{"formula": "Mn2FeCuN", "sg": "P4/mmm", "xc": "r²SCAN", "remark": "the magnetic order is undecided", "total spin moment per formula unit [μB]": 9.64}